Computed values

Compound & Symmetry & Method & Result \\
\hline
tetragonal Ir$_4$TaLa$_2$Si$_3$ & P$\bar{4}$m2 & DFT-r2SCAN & DOS at E$_F$ 0.70 per eV per atom \\
orthorhombic PdW$_3$Ta$_4$ & Pmmm & DFT-r2SCAN & resistivity × MFP, worst axis 13.7 ×10⁻¹⁶ Ω m² \\